Task: estimate the DFT-r2SCAN result for AuScS2 (R3m).
Answer: switching barrier upper bound 138 meV/atom, polar well depth upper bound -138 meV/atom and non-polar reference's energy above the crystal -138 meV/atom